DFT results

- W-Fe-Ni compound WFe2Ni (I4/mmm): AM05 magnetic moment 0.7 μB/atom
- Mg-Ni-Ga compound MgNi12Ga3 (P4/mmm): r2SCAN mean Bader basin volume (Mg) 4.7 Å³, mean Bader basin volume (Ni) 11.9 Å³, mean Bader basin volume (Ga) 10.9 Å³